{"formula": "YFeOs", "sg": "No. 63", "xc": "r²SCAN with spin-orbit coupling, self-consistent", "magnetic anisotropy energy density K calculated self-consistently with r²SCAN [MJ/m³]": 3.72, "self-consistent r2SCAN magnetic anisotropy energy per magnetic atom [meV]": 1.211}
{"formula": "W2Fe6C", "sg": "No. 47", "xc": "r²SCAN with spin-orbit coupling, self-consistent", "magnetic anisotropy energy density K calculated self-consistently with r²SCAN [MJ/m³]": 3.90, "self-consistent r2SCAN magnetic anisotropy energy per magnetic atom [meV]": 0.439}